At the r²SCAN level, an Y-for-Hf substitution complexed with a Sr-for-Hf substitution (Y_{Hf}–Sr_{Hf}) in ordered Hf₀.₅Zr₀.₅O₂ [Pc, No. 7] (an ordered alloy) shows a binding energy of the complex for (Sr_{Hf}–Y_{Hf})⁻¹ from Sr_{Hf}⁰ + Y_{Hf}⁻¹ (isolated defects minus complex) of 0.18 eV and a binding energy of the complex for (Sr_{Hf}–Y_{Hf})⁻³ from Sr_{Hf}⁻² + Y_{Hf}⁻¹ (isolated defects minus complex) of -0.37 eV. At the strained cells' stresses (r2SCAN) level, Sn₂Sb₂Se₅ [P-3m1, No. 164] (temperature: 900, bands: hse06, carriers: holes, doping: 19) shows a longitudinal elastic stiffness given to AMSET of 52 GPa. According to r2SCAN+rVV10, CuIn2Se2S2 [C2] has a g(E_F) of 0.68 per eV per atom. At the HSE level, a Ni interstitial (Niᵢ) in non-crystalline Nb₂₈.₅₇O₇₁.₄₃ (mean over sites) (remark: this method failed its lab check; a learned potential made the glass; the carrier often lies away from the defect) shows a (0/+1) level relative to the valence band maximum of 4.06 eV and a donor ionization energy (0/+1) of 0.25 eV. At the r²SCAN level, LuMn₄Al₈ [I4/mmm, No. 139] shows a mean atoms-in-molecules (AIM) charge on Lu of 1.52 e, a mean atoms-in-molecules (AIM) charge on Mn of -1.32 e and a mean atoms-in-molecules (AIM) charge on Al of 0.47 e. According to r²SCAN, ScAuAl2 [Cmcm] has a zz component of the Sc electric-field-gradient tensor in its principal axis system of 2.05 ×10²¹ V/m², a Sc-site field-gradient asymmetry parameter of 0.83, an unsigned quadrupole coupling constant (QCC) of Sc of 10.9 MHz, a max. NQR freq. (Sc) of 2.17 MHz, a zz component of the Al electric-field-gradient tensor in its principal axis system of 0.77 ×10²¹ V/m² and an Al-site field-gradient asymmetry parameter of 0.22. At the HSE level, a Hf vacancy complexed with Si on the Hf site (V_{Hf}–Si_{Hf}) in zircon-type HfSiO₄ shows a binding energy of the complex for (Si_{Hf}–V_{Hf})⁰ from Si_{Hf}⁰ + V_{Hf}⁰ (isolated defects minus complex) of 2.00 eV, a binding energy of the complex for (Si_{Hf}–V_{Hf})⁻¹ from Si_{Hf}⁰ + V_{Hf}⁻¹ (isolated defects minus complex) of 2.73 eV and a binding energy of the complex for (Si_{Hf}–V_{Hf})⁻² from Si_{Hf}⁰ + V_{Hf}⁻² (isolated defects minus complex) of 2.80 eV. At the SCAN level, Hf₃SnS₇Se [P3m1, No. 156] (remark: doubtful: it includes the strain energy of another functional's geometry) shows a ΔH_f of -1.44 eV atom⁻¹. According to r²SCAN, MoRh [P-6m2, No. 187] has a lowest optical-branch frequency at the BZ center (negative for an imaginary mode) of 153.8 1/cm, a ρ_ph(300 K) in the ab plane of 12.56 μΩ-cm, a c-axis ρ_e-ph at room temperature of 17.27 μΩ-cm, an EPC constant λ of 0.617 and an average distance an electron travels between collisions at room temperature of 4.928 nm. According to r2SCAN+U, Cr₃BO₆ [Pnma, No. 62] has an E(VB) − E(VB−1) in the spin channel of the valence-band maximum of 0.00 eV. According to r²SCAN, Ag₂HgSnSTe₃ [Cm, No. 8] (+0.8% biaxial strain in the (010) plane) has an energy relative to the unstrained structure of 0.753 meV per atom and an average in-plane stress (σ_xx + σ_yy)/2 (tensile > 0) of 0.498 GPa. At the r2SCAN+rVV10 with HSE06 band edges level, Fd-3m C(110) on P21/c La2SiO5(100) shows a valence band offset of C with respect to La₂SiO₅ of 1.68 eV and a conduction band offset of C with respect to La₂SiO₅ of 0.75 eV. According to PET-OMAD-S (machine-learned potential), HfCuGa₂ [P4/mmm, No. 123] has a lowest optical-branch frequency at the BZ center (negative for an imaginary mode) of 94.96 1/cm. According to r²SCAN, Ba₂Au₆GeSb [C2/m, No. 12] has a D(E_F) with spin-orbit interaction of 0.36 per eV per atom. At the r²SCAN level, LaPt₂Zn₄ [P4₂/mnm, No. 136] shows a ΔH_f of -0.74 eV atom⁻¹. At the r²SCAN level, CrPd₁₅Cu₄ [P4/mmm, No. 123] shows a magnetic moment per atom of 0.00 μB/atom. At the r²SCAN level, the Co₃RuPd₂(0001) surface [P-3m1, No. 164] (remark: on the first side of (0001), next to Pd) shows a dissociation barrier of adsorbed H₂O (r2SCAN) of 1.48 eV, an activation barrier E_a for dissociative adsorption of H₂O(g) calculated with the r2SCAN functional of 0.99 eV, a DFT-r2SCAN energy of side-by-side H₂O dissociation products of 0.53 eV and an E_TS(H₂O dissociation, r²SCAN) of 0.99 eV. At the r²SCAN level, RhSi₆₄ [P-43m, No. 215] shows a first-neighbor distance r(Si–Si) of 2.32 angstrom and a Rh–Si nearest-neighbor distance of 2.45 angstrom. According to HSE, Ba₄FePu₃O₁₂ [P-1, No. 2] has a maximum absolute site-projected moment within Pu spheres of 3.60 μB, a maximum absolute site-projected moment within Fe spheres of 3.39 μB and a maximum absolute site-projected moment within O spheres of 0.13 μB. According to r2SCAN with HSE06 band edges, La on the Cu site (La_{Cu}) in LaCuSe₂ [P2₁/c, No. 14] has a photoluminescence linewidth at room temperature for recombination of a valence-band hole with the defect in charge state +1 of 0.30 eV. At the r2SCAN shifted to the HSE06 gap level, Li4P2S6 [P-3m1] shows a n_o(589 nm) of 2.44 and a refractive index for 589 nm light polarised parallel to the c-axis of 2.19. At the LDA level, Sn2GeSe3 [P3m1] (+0.8% biaxial strain in the (11-20) plane) shows a V/N of 24.5 A^3/atom. At the r²SCAN level, the Ti₂VC₂(0 1 0) surface [C2/m, No. 12] (Ti₂VC₂ termination above Ti₂VC₂) shows a surface relaxation Δz of the outer Ti atoms (relative to the slab center, outward positive) of -0.10 angstrom, a surface relaxation Δz of the outer C atoms (relative to the slab center, outward positive) of 0.06 angstrom and a surface relaxation Δz of the outer V atoms (relative to the slab center, outward positive) of -0.12 angstrom. According to r²SCAN, MgTi₅Co₄ [P4/mmm, No. 123] has a resistivity × MFP, worst axis of 417 ×10⁻¹⁶ Ω m².